r2SCAN gives V₂C (divanadium carbide) (No. 166) a cell volume (hexagonal axes) of 98.70 Å³ and a number of formula units Z of 3. r2SCAN gives In3Ga3Sb2AsP3 (Cm) a cell volume of 625.0 Å³ and a number of atoms in the cell of 24. r2SCAN predicts that scheelite-type YVO4 (I41/a) has a cell volume (24 atoms) of 283.9 Å³. r2SCAN predicts that Th₂PdSi₃ (No. 191) has a cell volume of 250.9 Å³ and a number of atoms in the cell of 12.